With DFT-r2SCAN, we obtain for ThIrBC (P4/nmm) an unscreened Drude plasma frequency ħω_p of 3.36 eV, a smallest principal Drude plasma energy ħω_p of 3.31 eV, a lowest plasmon energy of 16.79 eV, a solar absorptance of an opaque sample of 52 %, a T_lum (film thickness 10 nm) of 27 % and a spectral width of the indefinite-permittivity range of 0.00 eV.